crystal & symmetry & system & theory & remark & result \\
\hline
C8H6CdCl2N4 & Cmcm & holes & r2SCAN + spin-orbit coupling & - & absolute Seebeck coefficient S(T = 300 K) at doping level N = 1e+18 cm⁻³ 689 μV/K; absolute Seebeck coefficient S(T = 300 K) at doping level N = 1e+19 cm⁻³ 490 μV/K; absolute Seebeck coefficient S(T = 300 K) at doping level N = 1e+20 cm⁻³ 293 μV/K; absolute Seebeck coefficient S(T = 300 K) at doping level N = 1e+21 cm⁻³ 99 μV/K \\
HfTiGe2Sb2 & P4mm & - & r2SCAN & - & magnitude of the Ti quadrupole coupling constant 11.0 MHz; highest ν_NQR(Ti) 2.36 MHz; main component V_zz of the EFG tensor at Ge -15.0 ×10²¹ V/m²; EFG asymmetry (Ge) 0.04; magnitude of the Ge quadrupole coupling constant 70.9 MHz; highest ν_NQR(Ge) 11.8 MHz \\
Rb2H2Se & C2/c & - & r2SCAN+rVV10 & - & average Bader volume of Rb 29.3 Å^3; average Bader volume of H 9.5 Å^3; average Bader volume of Se 48.6 Å^3 \\
C8H5FeNO2S & P21/m & - & r2SCAN+rVV10 & - & electron effective mass along [101] 3.0 m0; electron effective mass m_e* along the b direction 42 m0 \\
Pd2IrTe2 & Ibam & - & r2SCAN & - & real part ε_1 of the complex permittivity for 633 nm light 0.69; ε_2 at 633 nm 21 \\
ytterbium oxyselenide (Yb2O2Se) & P-3m1 & - & LAK & 4f levels left out & calculated band gap 2.76 eV \\
Ga6Zn5Mg & P2/m & - & r2SCAN & - & heat of formation 0.06 eV per atom \\
WVSr2O6 & Fm-3m & - & r2SCAN+U & - & energy above hull (E_hull) 0.0 meV/atom; crystal density 6.75 g/cc \\